r²SCAN+rVV10 run on Y4Bi3As (#65) finished: energy above the convex hull = 36 meV atom⁻¹, E_coh = 4.79 eV/atom, density of states at the Fermi level = 0.12 per eV per atom, band-structure Sommerfeld coefficient γ_band = 2.24 mJ/(mol K²), volumetric mass density = 7.47 g cm⁻³, formation energy per atom including spin-orbit coupling = -1.267 eV/atom
r²SCAN run on MgCu2-type BaPt2 finished: energy above the convex hull = 0.0 meV atom⁻¹, E_coh = 5.33 eV/atom, density of states at the Fermi level = 0.46 per eV per atom, band-structure Sommerfeld coefficient γ_band = 3.24 mJ/(mol K²), volumetric mass density = 13.74 g cm⁻³, formation energy per atom including spin-orbit coupling = -0.814 eV/atom